Computed values

## La2Pd5Zn12 (space group R-3m, rhombohedral)
r2SCAN results
imaginary part of the dielectric constant due to interband transitions at 3 eV: 9.0
imaginary part of the dielectric constant due to interband transitions at 5 eV: 6.2

## YHfRu2 (space group Fm-3m)
r2SCAN results
imaginary part of the dielectric constant due to interband transitions at 3 eV: 12
imaginary part of the dielectric constant due to interband transitions at 5 eV: 11

## Sc6GeP2S3 (space group C2/m, monoclinic)
r2SCAN results
imaginary part of the dielectric constant due to interband transitions at 0.5 eV: 5.2
imaginary part of the dielectric constant due to interband transitions at 0.75 eV: 3.6
imaginary part of the dielectric constant due to interband transitions at 1 eV: 4.3
imaginary part of the dielectric constant due to interband transitions at 1.25 eV: 5.6
imaginary part of the dielectric constant due to interband transitions at 1.5 eV: 6.6
imaginary part of the dielectric constant due to interband transitions at 2 eV: 9.5

## Sr2MgTaO6 (space group Fm-3m, cubic)
r2SCAN results
imaginary part of the dielectric constant due to interband transitions at 0.5 eV: 6.7
imaginary part of the dielectric constant due to interband transitions at 0.75 eV: 3.5
imaginary part of the dielectric constant due to interband transitions at 1 eV: 1.1
imaginary part of the dielectric constant due to interband transitions at 1.25 eV: 0.40
imaginary part of the dielectric constant due to interband transitions at 1.5 eV: 0.34
imaginary part of the dielectric constant due to interband transitions at 2 eV: 0.16

## LaRuP2 (space group P2_1/m, monoclinic)
r2SCAN results
imaginary part of the dielectric constant due to interband transitions at 0.5 eV: 27
imaginary part of the dielectric constant due to interband transitions at 0.75 eV: 19
imaginary part of the dielectric constant due to interband transitions at 1 eV: 14
imaginary part of the dielectric constant due to interband transitions at 1.25 eV: 18
imaginary part of the dielectric constant due to interband transitions at 1.5 eV: 19
imaginary part of the dielectric constant due to interband transitions at 2 eV: 17

## Hf6MnRu5 (space group Immm, orthorhombic)
r2SCAN results
imaginary part of the dielectric constant due to interband transitions at 0.5 eV: 17
imaginary part of the dielectric constant due to interband transitions at 0.75 eV: 9.1
imaginary part of the dielectric constant due to interband transitions at 1 eV: 11
imaginary part of the dielectric constant due to interband transitions at 1.25 eV: 17
imaginary part of the dielectric constant due to interband transitions at 1.5 eV: 20
imaginary part of the dielectric constant due to interband transitions at 2 eV: 26

## Sc3Rh7P4 (space group C2/m)
r2SCAN results
imaginary part of the dielectric constant due to interband transitions at 0.5 eV: 54
imaginary part of the dielectric constant due to interband transitions at 0.75 eV: 29
imaginary part of the dielectric constant due to interband transitions at 1 eV: 26
imaginary part of the dielectric constant due to interband transitions at 1.25 eV: 27
imaginary part of the dielectric constant due to interband transitions at 1.5 eV: 25
imaginary part of the dielectric constant due to interband transitions at 2 eV: 23

## Sc2ZnIn (space group P4/mmm, tetragonal)
r2SCAN results
imaginary part of the dielectric constant due to interband transitions at 3 eV: 12
imaginary part of the dielectric constant due to interband transitions at 5 eV: 8.9

## La4Sb2Te (space group I-42d, tetragonal)
r²SCAN+rVV10 results
imaginary part of the dielectric constant due to interband transitions at 0.5 eV: 54
imaginary part of the dielectric constant due to interband transitions at 0.75 eV: 51
imaginary part of the dielectric constant due to interband transitions at 1 eV: 28
imaginary part of the dielectric constant due to interband transitions at 1.25 eV: 17
imaginary part of the dielectric constant due to interband transitions at 1.5 eV: 11
imaginary part of the dielectric constant due to interband transitions at 2 eV: 4.3

## NiIrZn (space group I4mm)
r2SCAN results
imaginary part of the dielectric constant due to interband transitions at 3 eV: 13
imaginary part of the dielectric constant due to interband transitions at 5 eV: 6.3

## Zr5NbN6 (space group C2/m, monoclinic)
r2SCAN results
imaginary part of the dielectric constant due to interband transitions at 3 eV: 1.6
imaginary part of the dielectric constant due to interband transitions at 5 eV: 4.0

## LaRh2Al2 (space group I4/mmm, tetragonal)
r2SCAN results
imaginary part of the dielectric constant due to interband transitions at 3 eV: 14
imaginary part of the dielectric constant due to interband transitions at 5 eV: 5.6

## Ag2SnSe3 (space group Imm2, orthorhombic)
r²SCAN+rVV10 results
imaginary part of the dielectric constant due to interband transitions at 3 eV: 4.1
imaginary part of the dielectric constant due to interband transitions at 5 eV: 6.4

## Mg6Ga12Sn (space group R-3, rhombohedral)
r2SCAN results
imaginary part of the dielectric constant due to interband transitions at 0.5 eV: 162
imaginary part of the dielectric constant due to interband transitions at 0.75 eV: 121
imaginary part of the dielectric constant due to interband transitions at 1 eV: 89
imaginary part of the dielectric constant due to interband transitions at 1.25 eV: 66
imaginary part of the dielectric constant due to interband transitions at 1.5 eV: 48
imaginary part of the dielectric constant due to interband transitions at 2 eV: 29

## Sr2Pt4ZnAl3 (space group P-4m2, tetragonal)
r2SCAN results
imaginary part of the dielectric constant due to interband transitions at 0.5 eV: 62
imaginary part of the dielectric constant due to interband transitions at 0.75 eV: 54
imaginary part of the dielectric constant due to interband transitions at 1 eV: 37
imaginary part of the dielectric constant due to interband transitions at 1.25 eV: 26
imaginary part of the dielectric constant due to interband transitions at 1.5 eV: 19
imaginary part of the dielectric constant due to interband transitions at 2 eV: 15

## Ti2Pd8Ge (space group Immm, orthorhombic)
r2SCAN results
imaginary part of the dielectric constant due to interband transitions at 3 eV: 21
imaginary part of the dielectric constant due to interband transitions at 5 eV: 6.9